Task: estimate the r²SCAN result for Na<sub>2</sub>NpMoO<sub>6</sub> (space group P2<sub>1</sub>/c, #14).
Answer: distance to the next valence band of its spin 0.00 eV

Task: estimate the HSE result for the (Ga<sub>Zr</sub>–Mg<sub>Zr</sub>) defect complex in monoclinic ZrO<sub>2</sub> (remark: the host may rearrange around Ga_Zr–Mg_Zr(0)).
Answer: binding energy (positive if they attract) (Ga_Zr(0) + Mg_Zr(0) → Ga_Zr–Mg_Zr(0)) 1.04 eV

Q: What does r²SCAN+U and HSE06 give for Pb<sub>3</sub>FeF<sub>9</sub>·H<sub>2</sub>O (space group P-1, #2)?
A: The static dielectric constant is 27.3.

Task: estimate the BEEF-vdW result for Ca<sub>Mn</sub> (5-fold site) in Mn<sub>3</sub>N<sub>2</sub> (space group I4/mmm, #139) (1 in every 24 substituted).
Answer: density of states within about 0.4 eV of the Fermi level 0.568 states/eV per atom, spin polarisation near the Fermi level 6.58 %, net spin moment of the cell 3.344 μB and largest spin moment on one atom 2.980 μB

Q: What does r²SCAN+rVV10 give for CsYVS4 (space group P21/m)?
A: The magnetisation is 0.061 T.

Q: What does r²SCAN give for the 193Ir Mössbauer spectrum of Mg<sub>4</sub>IrPd<sub>3</sub> (space group P4/mmm, #123)?
A: The isomer shift against Ir metal (Ir) is -0.38 mm/s.

Q: What does HSE give for RbGeBr<sub>2</sub>Cl (space group P4/mmm, #123)?
A: The theoretical band gap is 0.74 eV.

Q: What does HSE06 with spin–orbit coupling give for n-type conduction in Ca<sub>2</sub>BN<sub>2</sub>H (space group Pnma, #62)?
A: The Seebeck coefficient at 900 K (doping 1e+18 per cm³) is -747 μV/K, the Seebeck coefficient at 900 K (doping 1e+19 per cm³) is -549 μV/K, the Seebeck coefficient at 900 K (doping 1e+20 per cm³) is -352 μV/K and the Seebeck coefficient at 900 K (doping 1e+21 per cm³) is -166 μV/K.